DFT results

tetragonal indium monotelluride by r2SCAN → total magnetic moment per atom 0.00 μB per atom
AlC₂O₃ in C2/m by r2SCAN+rVV10 → total magnetic moment per atom 0.00 μB per atom
IrCo₅MoW in Amm2 by PBEsol → total magnetic moment per atom 0.18 μB per atom
ScBC₃ in Pbam by PBE → total magnetic moment per atom 0.00 μB per atom
YLiTe₂ in P3̄m1 by r2SCAN → total magnetic moment per atom 0.00 μB per atom
GaInPd₃Li₃Ge₄ in Pbam by r2SCAN → total magnetic moment per atom 0.00 μB per atom
Mo₂MnO₇ in P6₃/m by r2SCAN+U → total magnetic moment per atom 0.00 μB per atom
MnBaO₂ in P3₁21 by r2SCAN → total magnetic moment per atom 0.00 μB per atom
LuNaCl₄ in P2/c by r2SCAN+rVV10 → total magnetic moment per atom 0.00 μB per atom
BeHSCl in Cc by r2SCAN → total magnetic moment per atom 0.00 μB per atom
IrTcB₄ in Pmm2 by r2SCAN+rVV10 → total magnetic moment per atom 0.00 μB per atom
SnSb₂Br₂ in R3̄m by rev-vdW-DF2 → total magnetic moment per atom 0.00 μB per atom